Computed values

NbMoCo6 in P4/mmm by PBEsol → unit cell volume 91.83 Å³, number of atoms in the cell 8
F6MoNi in R-3 by PBE → unit cell volume (hexagonal axes) 327.8 Å³, number of formula units Z 3
MgSn2Bi2 in R-3m by AM05 → volume of the conventional unit cell (hexagonal axes, Z = 3) 447.8 Å³, volume per atom 29.85 Å³
CdPb3Sn2Te6 in C2/m by MACE-MPA-0 (machine-learned potential) → conventional cell volume (24 atoms) 801.3 Å³
LiNaNb2Te4 in P-3m1 by PBEsol → cell volume 186.8 Å³, number of atoms in the cell 8, volume per atom 23.35 Å³
CdMgSe2 in I-42d by LDA → unit-cell volume 417.3 Å³, number of formula units Z 4
Mo2Nb2O11 in Imm2 by r²SCAN+rVV10 → cell volume (30 atoms) 391.5 Å³, volume per atom 13.05 Å³
Br5NiRb2 in I4mm by HSE06 → unit-cell volume (Z = 2) 573.2 Å³, volume per atom 35.82 Å³
HgSeTe2Zn2 in Cm by PBEsol → unit cell volume (Z = 2) 334.9 Å³, volume per atom 27.91 Å³
Mg2NbIn4 in I4/mmm by r2SCAN → conventional cell volume (14 atoms) 317.4 Å³, volume per atom 22.67 Å³
Au3Ni3Sn2 in Pmm2 by optB88-vdW → unit cell volume (Z = 1) 132.2 Å³
S in P21/c by HSE06+D3 → unit cell volume (36 atoms) 1009 Å³
BaKO6Sc2 in P4/mmm by MACE-MPA-0 (machine-learned potential) → unit-cell volume (10 atoms) 149.9 Å³
Ga3In3P4Sb2 in Cm by MACE-MPA-0 (machine-learned potential) → conventional cell volume 636.0 Å³, number of atoms in the cell 24, volume per atom 26.50 Å³
KTaO3 in Pm-3m by PBE → unit cell volume (Z = 1) 64.17 Å³
HfNiSi in F-43m by SCAN → volume of the unit cell 186.9 Å³, number of formula units Z 4
Hf2Zr3NbN6 in P3m1 by SCAN → unit cell volume (12 atoms) 138.5 Å³, volume per atom 11.55 Å³
andalusite (Al2O5Si) by rigid-ion Morse (force field) → unit cell volume (Z = 4) 336.9 Å³
zinc-blende InP in F-43m by OFR2 → unit cell volume (Z = 4) 203.6 Å³
ZnAu2Sn in Fm-3m by WC → unit cell volume 298.1 Å³, number of formula units Z 4
FeMnO6Y2 in P21/m by r²SCAN+U → volume of the conventional unit cell (Z = 2) 226.2 Å³
HfSi8Zr7 in Cm by PET-OMAD-S (machine-learned potential) → volume of the unit cell 550.9 Å³, number of atoms in the cell 32, volume per atom 17.21 Å³
CaGa5Si3 in Pm by r2SCAN → unit-cell volume 362.3 Å³, number of atoms in the cell 18
CoGe3La3 in Imm2 by r2SCAN → volume of the unit cell (Z = 2) 347.5 Å³